compound  functional  result
GaSb/AlGaSb (43.75% Al), (001) orientation, at the in-plane lattice constant of GaSb  HSE06 + spin-orbit coupling  conduction band offset (Al₀.₄₃₇₅Ga₀.₅₆₂₅Sb relative to GaSb) 0.335 eV; valence band offset (GaSb relative to Al₀.₄₃₇₅Ga₀.₅₆₂₅Sb) 0.195 eV; computed Eg(GaSb) 0.589 eV; computed Eg(Al₀.₄₃₇₅Ga₀.₅₆₂₅Sb) 1.120 eV
In₀.₃₇₅Al₀.₂₅Ga₀.₃₇₅As₀.₈₇₅Sb₀.₁₂₅/In₀.₄₃₇₅Ga₀.₅₆₂₅As₀.₆₈₇₅Sb₀.₃₁₂₅, (001) orientation, at the in-plane lattice constant of InP  HSE06 + spin-orbit coupling  conduction band offset (In₀.₄₃₇₅Ga₀.₅₆₂₅As₀.₆₈₇₅Sb₀.₃₁₂₅ relative to In₀.₃₇₅Al₀.₂₅Ga₀.₃₇₅As₀.₈₇₅Sb₀.₁₂₅) -0.117 eV; valence band offset (In₀.₃₇₅Al₀.₂₅Ga₀.₃₇₅As₀.₈₇₅Sb₀.₁₂₅ relative to In₀.₄₃₇₅Ga₀.₅₆₂₅As₀.₆₈₇₅Sb₀.₃₁₂₅) -0.344 eV; computed Eg(In₀.₃₇₅Al₀.₂₅Ga₀.₃₇₅As₀.₈₇₅Sb₀.₁₂₅) 0.861 eV; computed Eg(In₀.₄₃₇₅Ga₀.₅₆₂₅As₀.₆₈₇₅Sb₀.₃₁₂₅) 0.401 eV